tin (P21/m)
functional: r2SCAN meta-GGA
lowest optical phonon at the zone centre (negative if imaginary): 23.34 cm⁻¹

Ba2SrWO6 (C2/m)
functional: DFT (PBEsol)
lowest optical phonon at the zone centre (negative if imaginary): 60.75 cm⁻¹
mean electronic relative permittivity: 4.503
long-wavelength refractive index (mean over directions): 2.122

NbTi2SiC4 (P3m1)
functional: r2SCAN meta-GGA
lowest optical phonon at the zone centre (negative if imaginary): 84.23 cm⁻¹

SnGe7C2 (I-4m2)
functional: r2SCAN meta-GGA
lowest optical phonon at the zone centre (negative if imaginary): 42.95 cm⁻¹

Ca3Y (Pm-3m)
functional: r2SCAN meta-GGA
lowest optical phonon at the zone centre (negative if imaginary): 116.2 cm⁻¹
electron-phonon coupling constant λ: 0.322
electrons' mean free path at 300 K: 5.629 nm

Pd2PtSn (P4/mmm), (001) biaxial strain, ε = -4.5%
functional: MACE-MPA-0 (machine-learned potential)
lowest optical phonon at the zone centre (negative if imaginary): 84.99 cm⁻¹

PbSi3 (C2/m)
functional: DFT (PBEsol)
lowest optical phonon at the zone centre (negative if imaginary): 25.42 cm⁻¹

Co2CuAl (P4/mmm)
functional: DFT (PBEsol)
lowest optical phonon at the zone centre (negative if imaginary): 91.56 cm⁻¹

ZrTeF2 (Pmmn)
functional: SevenNet-0 (machine-learned potential)
lowest optical phonon at the zone centre (negative if imaginary): -52.57 cm⁻¹

Cs4IrO4 (C2/m)
functional: MACE-MPA-0 (machine-learned potential)
lowest optical phonon at the zone centre (negative if imaginary): 49.83 cm⁻¹

YScCS (P-6m2)
functional: HISS
lowest optical phonon at the zone centre (negative if imaginary): 83.60 cm⁻¹

ruthenium monoboride (P-6m2), (10-10) biaxial strain, ε = +1%
functional: SG4
lowest optical phonon at the zone centre (negative if imaginary): 543.3 cm⁻¹

hexagonal gallium telluride, [11-20]–[1-100] shear strain: +3.6%
functional: r2SCAN+D3(BJ)
lowest optical phonon at the zone centre (negative if imaginary): 15.44 cm⁻¹

Mo6Sn2O (Fm-3m)
functional: DFT (PBEsol)
lowest optical phonon at the zone centre (negative if imaginary): 89.75 cm⁻¹
electron-phonon coupling constant λ: 1.302
electrons' mean free path at 300 K: 1.666 nm

AlB5P5As (Pm)
functional: DFT (PBEsol)
lowest optical phonon at the zone centre (negative if imaginary): 48.70 cm⁻¹

Zr3Rh (Pm-3n)
functional: DFT (PBEsol)
lowest optical phonon at the zone centre (negative if imaginary): 91.04 cm⁻¹